Computed values

| crystal | space group | case | method | result |
|---|---|---|---|---|
| (001) monoclinic CaO$_8$P$_2$SnSr surface | No. 11 | terminated by Sn over O | r²SCAN | cleavage energy 10.1 meV/Å²; filled surface states above valence top 0.11 eV; tensile surface stress averaged over directions -0.1 N/m |
| (20$\bar{1}$) monoclinic Se$_6$Sn$_2$Te surface | No. 12 | terminated by 3 Se over Sn$_2$Te | r²SCAN+rVV10 | cleavage energy 18.7 meV/Å²; tensile surface stress averaged over directions 0.1 N/m |
| orthorhombic SnTe (tin telluride) | No. 62 | (100) surface plane, terminated by Sn over Te | r²SCAN+rVV10 | cleavage energy 31.1 meV/Å²; tensile surface stress averaged over directions -0.1 N/m |